compound & symmetry & case & functional & remark & result \\
\hline
CuNi14CoTh16N32 & Cm, monoclinic & V_N^{0} center, nitrogen-rich environment & r²SCAN & - & formation energy 0.23 eV \\
CaSnS2 & P4/mmm, tetragonal & - & HISS & - & volume 23.8 Å³ per atom \\
KCd4AsP2 & R-3m, rhombohedral & - & r²SCAN+rVV10 shifted to the HSE06 gap & - & calculated onset above band gap 0.04 eV; onset of direct absorption at 10 per μm 2.05 eV; direct absorption at 589 nm 17 per μm; efficiency of an ideal solar cell 0.5 μm thick by direct absorption 16.3 % \\
SrCuSeF & P4/nmm, tetragonal & Br_Se center & r²SCAN with HSE06 band edges & - & zero phonon line (hole capture at charge -1) 1.68 eV; relaxation energy (hole capture at charge -1) 0.55 eV; mean phonon energy (hole capture at charge -1) 19 meV; lower bound on the Huang Rhys factor (hole capture at charge -1) 29.2; classical barrier to nonradiative capture (hole capture at charge -1) 0.57 eV; emission peak if radiative (hole capture at charge -1) 1.12 eV \\
ScCoB & Pnma, orthorhombic & - & r²SCAN & - & field gradient Vzz (Sc) -1.39 ×10²¹ V/m²; field gradient's asymmetry (Sc) 0.14; quadrupole coupling size (Sc) 7.41 MHz; highest NQR line (Sc) 1.58 MHz; field gradient Vzz (Co) -2.64 ×10²¹ V/m²; field gradient's asymmetry (Co) 0.17 \\
C22H24S2 & P-1 & at 1 GPa & LDA & doubtful & hole mass (harmonic mean over directions) 2.983 m_e \\
SrLa3Co & Cmmm, orthorhombic & - & r²SCAN & - & permittivity at 633 nm (ε1) -2.7; permittivity at 633 nm (ε2) 18 \\
Sc3GaO & Pm-3m, cubic & - & r²SCAN & - & plasma frequency 3.64 eV; rms Fermi velocity 3.75 ×10⁵ m/s; resistivity times mean free path 14.2 ×10⁻¹⁶ Ω m² \\
ScPo & R-3m, rhombohedral & - & r²SCAN, from the Fermi surface & - & mean plasma frequency 3.00 eV \\
Rb2LiNbSe4 & Fddd, orthorhombic & - & r²SCAN+rVV10 & - & nearest neighbours (Nb–Se) 2.40 Å; nearest neighbours (Li–Se) 2.51 Å; nearest neighbours (Rb–Se) 3.58 Å \\
Mg6In2Al & P-62m, hexagonal & - & r²SCAN & - & states at the Fermi level per eV per atom of its element (In 5s) 0.088; states at the Fermi level per eV per atom of its element (In 5p) 0.44; states at the Fermi level per eV per atom of its element (Al 3p) 0.35 \\
Mn7Co5Po2 & Amm2 & - & r²SCAN & - & density 7.63 g/cm³; cohesive energy 3.74 eV/atom; states at Fermi level 0.389 per eV per atom \\